Simulation summary

According to r2SCAN meta-GGA, La3CoGe (P21/m) has a magnetic moment of 0.00 μ_B/atom.

According to r²SCAN shifted to the HSE06 gap, KNaGeO₃ (Pna2₁, no. 33) has an a-axis refractive index at 589 nm of 1.65, a refractive index nb at 589 nm of 1.68 and a nc(589 nm) of 1.63.

According to r2SCAN meta-GGA, YCuSi (P-6m2) has a (ρλ)_max (worst transport axis) of 16.7 ×10⁻¹⁶ Ω m².

According to HSE06 hybrid DFT, K₂Pu₂Cl₇ (Cmmm, no. 65) has a calculated single-spin-channel band gap of 5.91 eV.

At the r²SCAN+rVV10 with HSE06 band edges level, a WSi₂(101) contact on LaYO₃(001) (remark: this method failed a lab check: a barrier's change between two metals on one substrate) shows a barrier height ΦBn of 2.74 eV and a barrier height ΦBp of 3.62 eV.

At the r2SCAN meta-GGA level, YSc₂AuC (P4/mmm, no. 123) shows an occupation n_4d per Y atom of 2.1, an occupied Y 4d band center relative to the Fermi level of -2.35 eV, an occupation n_3d per Sc atom of 1.7, an occupied Sc 3d band center relative to the Fermi level of -2.02 eV, an occupation n_5d per Au atom of 9.6 and an occupied Au 5d band center relative to the Fermi level of -4.59 eV.

At the DD-RSH-CAM level, W_Al in alpha-alumina (R3̄c, no. 167) shows a ZPL (h⁺ capture at q = 0) of 5.21 eV, a structural relaxation energy after a defect of charge 0 captures a hole of 1.14 eV, a mean phonon energy Eph for capture of a hole by the 0 charge state of 98 meV, a Huang–Rhys factor S (lower bound, hole capture, q = 0) of 11.7, a classical activation energy for non-radiative capture of a hole by the defect with charge 0 of 3.62 eV and a peak emission energy Eem for hole capture at charge 0 (if radiative) of 4.07 eV.

According to HSE06 hybrid DFT, Cd₈Te₇S (P4̄2m, no. 111) has a calculated electronic band gap Eg with SOC included of 1.23 eV.

At the r2SCAN meta-GGA level, SrCaMg2Sn2 (P3m1) shows an average QTAIM atomic volume of Sr of 21.3 Å^3, an average QTAIM atomic volume of Ca of 15.9 Å^3, an average QTAIM atomic volume of Mg of 9.7 Å^3 and an average QTAIM atomic volume of Sn of 56.7 Å^3.

At the r2SCAN meta-GGA level, the (100) Ba₂InSn surface (P2₁/m, no. 11) (outermost layer Sn, subsurface Ba, from the bulk band edges) shows a surface electron affinity (EA) of 2.91 eV.

According to r²SCAN+U, Na₆Ca₃Mn(CO₃)₆F₂ (P1, no. 1) has a hull distance of 2 meV atom⁻¹ and a crystal density of 2.74 g/cc.

At the r²SCAN+SOC level, SrWN3 (P1) (remark: The undoped crystal's own electrons and holes change the coefficient by 10 μV/K or more up to 10¹⁸ per cm³ at 900 K, and the second set's often at heavier doping and lower temperature too. Those values hang on the gap, and on giving electrons and holes the same relaxation time. r2SCAN usually makes a gap too narrow. HSE06 gives these bands a gap of 1.92 eV) shows a Seebeck coefficient α at 600 K without doping of -361 μV/K and a Seebeck coefficient α at 900 K without doping of -345 μV/K.